When calcia (CaO) is calculated with r²SCAN+D4, the conventional cell volume is 109.5 Å³ and the number of atoms in the cell is 8.

When monoclinic V₄CoSe₈ (C2/m, #12) is calculated with r2SCAN meta-GGA, the volume of the conventional unit cell (26 atoms) is 504.6 Å³ and the volume per atom is 19.41 Å³.

When Bi2FeAlO6 (R3) is calculated with SevenNet-0 (machine-learned potential) (remark: not the ground state), the cell volume (hexagonal axes, 30 atoms) is 359.0 Å³.

We ran DFT-LDA on tetragonal SrTiO3 (I4/mcm) and found that its unit cell volume is 229.7 Å³ and its number of formula units Z is 4.

We ran r2SCAN meta-GGA on KNaC2 (Pnma) and found that its volume of the unit cell (16 atoms) is 305.9 Å³ and its volume per atom is 19.12 Å³.

When SrRh2Ge2 (I4/mmm) is calculated with r2SCAN meta-GGA, the volume of the conventional unit cell (10 atoms) is 190.7 Å³.

When orthorhombic Sn₃Si₂ (Imma, #74) is calculated with AM05, the unit cell volume (20 atoms) is 575.4 Å³ and the volume per atom is 28.77 Å³.

When Ca2W2N5 (C2/m) is calculated with DFT (PBEsol), the conventional cell volume (18 atoms) is 258.2 Å³.